hexagonal ThInTlF6 (P-6, #174) / the Wannier-Mott model (on r²SCAN's masses and permittivity) / exciton binding energy Eb (Wannier–Mott model): 0.539 eV / effective Bohr radius of the Mott-Wannier exciton: 4.1 angstrom
hexagonal potassium monoxide (K2O) (P-62m, #189) / the Wannier-Mott model (on r²SCAN's masses and permittivity) / exciton binding energy Eb (Wannier–Mott model): 0.531 eV / effective Bohr radius of the Mott-Wannier exciton: 4.4 angstrom
demicheleite-(Cl) (bismuth thiochloride) / the Wannier-Mott model (on r²SCAN's masses and permittivity) / exciton binding energy Eb (Wannier–Mott model): 0.167 eV / effective Bohr radius of the Mott-Wannier exciton: 6.2 angstrom
SnN2H2 (I-42d) / the Wannier-Mott model (on r²SCAN's masses and permittivity) / exciton binding energy Eb (Wannier–Mott model): 0.259 eV / effective Bohr radius of the Mott-Wannier exciton: 8.1 angstrom
Li2CaSiTe4 (I-42m) / the Wannier-Mott model (on r²SCAN's masses and permittivity) / exciton binding energy Eb (Wannier–Mott model): 0.059 eV / effective Bohr radius of the Mott-Wannier exciton: 18.7 angstrom
wulfenite (lead molybdenum oxide) / the Wannier-Mott model (on r²SCAN's masses and permittivity) / exciton binding energy Eb (Wannier–Mott model): 0.354 eV / effective Bohr radius of the Mott-Wannier exciton: 4.3 angstrom